In4GaPAs4 (space group I-4m2)
functional: MACE-MPA-0 (machine-learned potential)
unit cell volume: 558.0 Å³
number of atoms in the cell: 20